{"formula": "Ge2SeTe", "sg": "P21/m", "xc": "r²SCAN+rVV10", "unit cell volume [Å³]": 205.5, "number of atoms in the cell": 8}
{"formula": "RbPdNp2S4", "sg": "Cmcm", "xc": "r2SCAN", "unit cell volume [Å³]": 790.4, "number of atoms in the cell": 32, "volume per atom [Å³]": 24.70}
{"formula": "CoAg2Cu5", "sg": "P3m1", "xc": "EAM (force field)", "unit cell volume [Å³]": 107.3, "number of atoms in the cell": 8}
{"formula": "trigonal W2Sn3S2Se8", "sg": "#156", "xc": "r²SCAN+rVV10", "unit cell volume [Å³]": 352.2, "number of formula units Z": 1}
{"formula": "orthorhombic PtZnAg7", "sg": "#44", "xc": "HSE06", "unit cell volume (18 atoms) [Å³]": 305.3, "volume per atom [Å³]": 16.96}
{"formula": "tetragonal Cs4RbAuO2Se", "sg": "#123", "xc": "PBEsol", "unit cell volume [Å³]": 318.5, "number of atoms in the cell": 9}
{"formula": "hexagonal Mg2Zr3Au3", "sg": "#193", "xc": "r2SCAN", "unit cell volume (16 atoms) [Å³]": 316.5}
{"formula": "Li11TiP5", "sg": "Cm", "xc": "r2SCAN", "unit cell volume (34 atoms) [Å³]": 521.9, "volume per atom [Å³]": 15.35}
{"formula": "K2Zn(SeO4)2·6H2O", "sg": "P21/c", "xc": "r2SCAN", "unit cell volume [Å³]": 685.7, "number of atoms in the cell": 62}
{"formula": "wurtzite gallium(III) antimonide", "xc": "PBE", "unit cell volume (Z = 2) [Å³]": 120.1, "volume per atom [Å³]": 30.02}
{"formula": "orthorhombic Sr2SnTe3Se", "sg": "#40", "xc": "PBEsol0+SOC", "unit cell volume [Å³]": 967.6, "number of formula units Z": 4}
{"formula": "hexagonal HfCuZn", "sg": "#187", "xc": "LDA", "unit cell volume [Å³]": 44.07, "number of formula units Z": 1, "volume per atom [Å³]": 14.69}